Computed values

## K2Y2PaSe6 (C2/m)
r²SCAN+rVV10 results
cell volume: 689.3 Å³
number of formula units Z: 2

## FeAg3 (Pm-3m)
EAM (force field) results
remark: not the ground state
volume of the unit cell: 63.99 Å³
number of formula units Z: 1
volume per atom: 16.00 Å³